Computed values

- CoNiMo2 [No. 156]: PBEsol volume of the conventional unit cell (Z = 1) 52.12 Å³, volume per atom 13.03 Å³
- ScO2H2Br [No. 12]: r2SCAN unit cell volume (24 atoms) 360.2 Å³
- yttrium monoaluminate [No. 167]: AM05 unit-cell volume (hexagonal axes) 304.1 Å³, number of atoms in the cell 30
- AlGa2In3P6 [No. 156]: PBEsol unit cell volume (Z = 1) 272.8 Å³, volume per atom 22.73 Å³
- MgZn4Se2Te3 [I-4m2]: HSE06 volume of the conventional unit cell (20 atoms) 545.6 Å³
- BaPdAg2 [R-3m]: PBEsol cell volume (hexagonal axes, Z = 3) 301.9 Å³
- IrMnTaTi [No. 216]: AM05 volume of the conventional unit cell 229.0 Å³, number of formula units Z 4
- SnSiO4 [No. 65]: PBEsol unit-cell volume 119.2 Å³, number of formula units Z 2, volume per atom 9.934 Å³
- PbGe3 [No. 122]: LDA unit cell volume 424.5 Å³, number of atoms in the cell 16
- Ga6B [No. 166]: r2SCAN unit cell volume (hexagonal axes) 674.1 Å³, number of formula units Z 6, volume per atom 16.05 Å³
- OsIr4PtBe4 [P4/mmm]: r2SCAN volume of the conventional unit cell (10 atoms) 115.3 Å³
- LaAgOSe [I41md]: SevenNet-0 (machine-learned potential) volume of the conventional unit cell 332.2 Å³, number of formula units Z 4
- Al7Hf [No. 225]: LDA unit cell volume 524.2 Å³, number of atoms in the cell 32
- GaTi4GeN2 [No. 187]: LDA unit cell volume 98.39 Å³, number of atoms in the cell 8
- C14 Zn2Ti: PBEsol unit cell volume 173.2 Å³, number of atoms in the cell 12
- NiPd7 [No. 225]: r2SCAN unit cell volume (32 atoms) 464.8 Å³
- CoIr2Nb [No. 38]: PBEsol unit cell volume (Z = 4) 220.3 Å³
- BiMnO3 [P21/m]: r²SCAN+U volume of the unit cell 272.6 Å³, number of atoms in the cell 20, volume per atom 13.63 Å³
- InSc3O6 [Cm]: SevenNet-l3i5 (machine-learned potential) cell volume 254.7 Å³, number of atoms in the cell 20
- ZnCaBaAs2 [No. 36]: r2SCAN volume of the unit cell (Z = 4) 534.4 Å³
- cesium tetraiodogallate [No. 216]: r²SCAN+rVV10 unit cell volume (24 atoms) 1506 Å³, volume per atom 62.76 Å³
- Zn2AlO2N [Cmc21]: r2SCAN cell volume V (Z = 4) 270.2 Å³, volume per atom 11.26 Å³
- Cs2KRbSe6 [Cm]: HSE06 unit cell volume 734.3 Å³, number of atoms in the cell 20
- ZnAg2SiTe4 [No. 82]: r²SCAN+rVV10 volume of the conventional unit cell 469.4 Å³, number of formula units Z 2
- NiC2N2S2 [C2/m]: BEEF-vdW cell volume 241.7 Å³, number of formula units Z 2
- bixbyite diindium trioxide: HSE06 unit cell volume 1042 Å³, number of atoms in the cell 80
- RhNbSb [No. 216]: LDA unit cell volume 227.7 Å³, number of atoms in the cell 12
- LaLiO2 [No. 166]: PET-MAD-S 1.6 (machine-learned potential) unit-cell volume (hexagonal axes, 12 atoms) 212.5 Å³, volume per atom 17.71 Å³
- ZnSrTeO5 [No. 15]: r2SCAN volume of the conventional unit cell (32 atoms) 434.1 Å³
- Fe9Hf2La [No. 166]: r2SCAN volume of the conventional unit cell (hexagonal axes, Z = 3) 535.3 Å³
- Ag2BaSiS4 [No. 121]: r2SCAN unit cell volume 369.1 Å³, number of atoms in the cell 16
- InCo4Fe3 [No. 47]: PBEsol unit-cell volume (8 atoms) 95.52 Å³